Computed values

triclinic C$_{36}$H$_{29}$N$_{3}$O$_{8}$ in P1, #1 / r2SCAN+rVV10 shifted to the HSE06 gap / calculated absorption onset energy minus bandgap: 0.21 eV / threshold energy for direct absorption of 10 per micrometer: 3.06 eV / direct contribution to the absorption coefficient at 589 nm: 0.00 per μm / theoretical maximum power conversion efficiency of a 0.5 μm thick solar cell from direct absorption: 12.4 %
rhombohedral O$_{6}$TiWZn$_{2}$ in R3, #146 / r2SCAN+U shifted to the HSE06 gap / calculated absorption onset energy minus bandgap: 0.32 eV / threshold energy for direct absorption of 10 per micrometer: 1.82 eV / direct contribution to the absorption coefficient at 589 nm: 12 per μm / theoretical maximum power conversion efficiency of a 0.5 μm thick solar cell from direct absorption: 22.3 %
monoclinic O$_{2}$Sb$_{2}$Sr$_{2}$Te$_{3}$ in C2/m, #12 / r2SCAN+rVV10 shifted to the HSE06 gap / calculated absorption onset energy minus bandgap: 0.51 eV / threshold energy for direct absorption of 10 per micrometer: 1.38 eV / theoretical maximum power conversion efficiency of a 0.5 μm thick solar cell from direct absorption: 12.3 %
monoclinic At$_{2}$CdO$_{2}$Pb$_{2}$ in C2/m, #12 / r2SCAN shifted to the HSE06 gap + spin-orbit coupling / calculated absorption onset energy minus bandgap: 0.18 eV / threshold energy for direct absorption of 10 per micrometer: 2.53 eV / direct contribution to the absorption coefficient at 589 nm: 1.9 per μm / theoretical maximum power conversion efficiency of a 0.5 μm thick solar cell from direct absorption: 20.4 %
monoclinic Cl$_{9}$K$_{2}$Nb$_{3}$ in C2/m, #12 / r2SCAN+rVV10 shifted to the HSE06 gap / calculated absorption onset energy minus bandgap: 0.03 eV / threshold energy for direct absorption of 10 per micrometer: 1.57 eV / direct contribution to the absorption coefficient at 589 nm: 0.00 per μm / theoretical maximum power conversion efficiency of a 0.5 μm thick solar cell from direct absorption: 16.8 %
orthorhombic Cl$_{4}$Hg$_{3}$In$_{4}$ in Amm2, #38 / r2SCAN+rVV10 shifted to the HSE06 gap / calculated absorption onset energy minus bandgap: 0.32 eV / threshold energy for direct absorption of 10 per micrometer: 1.75 eV / direct contribution to the absorption coefficient at 589 nm: 22 per μm / theoretical maximum power conversion efficiency of a 0.5 μm thick solar cell from direct absorption: 22.3 %
tetragonal Li$_{4}$NpS$_{5}$ in I4/m, #87 / r2SCAN shifted to the HSE06 gap / calculated absorption onset energy minus bandgap: 0.05 eV / threshold energy for direct absorption of 10 per micrometer: 1.70 eV
hexagonal PRbSn in P6$_{3}$mc, #186 / r2SCAN+rVV10 shifted to the HSE06 gap / calculated absorption onset energy minus bandgap: 0.24 eV / threshold energy for direct absorption of 10 per micrometer: 2.45 eV / direct contribution to the absorption coefficient at 589 nm: 4.3 per μm / theoretical maximum power conversion efficiency of a 0.5 μm thick solar cell from direct absorption: 26.0 %